compound; symmetry; functional; remark; result
U₅Ga₃N; P6₃/mcm; r2SCAN; -; magnetic moment 3.22 μB/formula unit
WOs₄; Cmcm; r2SCAN; -; total spin moment 0.00 μB/formula unit
Cs₂AuBi; Cmcm; r²SCAN+rVV10; -; magnetic moment 0.00 μB/formula unit
NaInSe₂; I4̄2d; r²SCANh; -; net moment m per formula unit 0.00 μB
Ti2AsTe; P-6m2; r2SCAN; the magnetic order is undecided; total magnetic moment per formula unit 0.00 μB
CsAgCl₃; I4/mmm; vdW-DF3-opt2; -; magnetic moment 0.00 μB/formula unit
β-gallia; -; HSE06; -; total magnetic moment 0.00 μB/formula unit
Mn13Al4Ge2Sb2O28; C2/m; r²SCAN+U; the magnetic order is undecided; total magnetic moment 5.00 μB/formula unit